| formula | space group | theory | remark | absorption threshold for vertical transitions at α = 1 μm⁻¹ [eV] | theoretical optical absorption onset relative to Eg [eV] | absorption threshold for vertical transitions at α = 10 μm⁻¹ [eV] | α_dir(589 nm) [per μm] | ideal solar conversion efficiency of a 0.5 micron thick PV cell without phonon-assisted absorption [%] |
|---|---|---|---|---|---|---|---|---|
| PbAg₂P₂O₇ | P-1, #2 | r2SCAN shifted to the HSE06 gap | - | 4.46 | 0.47 | 5.87 | 0.00 | 0.0 |
| NiH₂F₆ | C2/c, #15 | r2SCAN+U shifted to the HSE06 gap | - | 5.06 | 0.06 | 7.15 | 0.00 | 0.0 |
| Pb₂AgNaBr₆ | R3, #146 | r2SCAN shifted to the HSE06 gap + spin-orbit coupling | - | 2.96 | 0.14 | 3.29 | 0.00 | 4.7 |
| Rb2KAt3 | P-3m1 | r2SCAN+rVV10 shifted to the HSE06 gap | - | 3.95 | 0.02 | 4.80 | 0.00 | 0.0 |
| FeAl2F9 | P-3m1 | r2SCAN+U shifted to the HSE06 gap | - | 5.78 | 0.10 | 5.99 | 0.00 | 0.0 |
| ScRb₂Si₄O₁₀F | P2₁/m, #11 | r2SCAN shifted to the HSE06 gap | - | 7.28 | 0.41 | 7.55 | 0.00 | 0.0 |
| Rb₂CO₃ | P2₁/c, #14 | r2SCAN shifted to the HSE06 gap | - | 6.82 | 1.51 | 8.00 | 0.00 | 0.0 |
| CsNaHg2Br6 | R-3 | r2SCAN+rVV10 shifted to the HSE06 gap | - | 3.76 | 0.49 | 4.04 | 0.00 | 0.7 |
| CoTc2O8 | P-3m1 | r2SCAN+U+rVV10 shifted to the HSE06 gap | - | 3.28 | 0.09 | 3.50 | 0.00 | 2.3 |
| MgCa₂Si₂O₇ | P2₁/c, #14 | r2SCAN shifted to the HSE06 gap | - | 6.97 | 0.46 | 7.81 | 0.00 | 0.0 |
| RhNaRb₂Br₆ | P-3m1, #164 | r2SCAN+rVV10 shifted to the HSE06 gap | - | 3.19 | 0.23 | 3.81 | 0.00 | 2.9 |
| Cs2BaAs2O6 | C2/m | r2SCAN shifted to the HSE06 gap | - | 5.26 | 0.01 | 5.39 | 0.00 | 0.0 |
| La₂BaS₄ | I-42d, #122 | r2SCAN+rVV10 shifted to the HSE06 gap | - | 3.27 | 0.26 | 3.56 | 0.00 | 2.5 |
| LiNa₂BN₂ | C2/m, #12 | r2SCAN shifted to the HSE06 gap | - | 4.27 | 1.17 | 5.40 | 0.00 | 0.2 |
| Ga₂Mg₃Cl₈ | C2/m, #12 | r2SCAN+rVV10 shifted to the HSE06 gap | - | 4.98 | 0.05 | 5.12 | 0.00 | 0.0 |
| HgCsAsO₄ | P2₁/m, #11 | r2SCAN shifted to the HSE06 gap | - | 3.85 | 0.60 | 4.56 | 0.00 | 0.5 |
| InNdPbCl₆ | P-31c, #163 | r2SCAN+rVV10 shifted to the HSE06 gap | 4f levels left out | 4.36 | 0.05 | 4.46 | 0.00 | 0.0 |
| BaBiSe₂O₆Cl | Cmc2₁, #36 | r2SCAN shifted to the HSE06 gap + spin-orbit coupling | - | 4.29 | 0.05 | 4.66 | 0.00 | 0.0 |
| LiSrTeI | R-3m | r2SCAN+rVV10 shifted to the HSE06 gap | - | 4.20 | 0.64 | 4.41 | 0.00 | 0.0 |
| SrHF₃ | P2₁/c, #14 | r2SCAN shifted to the HSE06 gap | - | 9.04 | 0.12 | 10.24 | 0.00 | 0.0 |